formula, space group, theory, remark, result
Tl2HgSiTe4, C222, r²SCAN+rVV10, -, magnetic moment 0.00 μB/formula unit
Cu2HgSe2, P-4m2, r²SCAN+rVV10, -, net magnetic moment 0.00 μB/formula unit
LaNb2Ge2, I4/mmm, r2SCAN meta-GGA, -, total spin moment per formula unit 0.00 μB
Ta5N6, P6_3/mcm, r2SCAN meta-GGA, -, magnetic moment 0.00 μB/formula unit
MnCo2, Fd-3m, r²SCAN+rVV10, -, magnetic moment 7.38 μB/formula unit
BiCr2SbO6, R3, PBE+U, another spin order may be lower, magnetic moment 6.0 μB per formula unit
CaB2C6, P6/mmm, rev-vdW-DF2, -, magnetic moment 0.00 μB per formula unit
Li3Fe2SbO6, Cm, r²SCAN+U, -, magnetic moment 0.00 μB/formula unit